DFT results

- PdNi3TiZr2As4 (space group Pm): r2SCAN atomic volume 16.1 Å^3/atom
- C13H15CuN3O6S (space group P-1): r2SCAN+rVV10 atomic volume 9.1 Å^3/atom